Simulation summary

rhombohedral CHf$_{8}$N$_{4}$ (R-3m, #166) by r2SCAN meta-GGA => reflectance (450 nm) 50 %, reflectance (550 nm) 52 %, reflectance (633 nm) 53 %, reflectance (650 nm) 53 %
monoclinic Rb<sub>3</sub>Pb<sub>2</sub>CeS<sub>6</sub> (C2/m, #12) by r²SCAN+rVV10 => reflectance (450 nm) 20 %, reflectance (550 nm) 19 %, reflectance (633 nm) 22 %, reflectance (650 nm) 21 %
La2AgGa3 (Fmmm) by r2SCAN meta-GGA => reflectance (450 nm) 45 %, reflectance (550 nm) 46 %, reflectance (633 nm) 47 %, reflectance (650 nm) 47 %
hexagonal IrLaPt (P-6m2, #187) by r2SCAN meta-GGA => reflectance (450 nm) 56 %, reflectance (550 nm) 56 %, reflectance (633 nm) 58 %, reflectance (650 nm) 58 %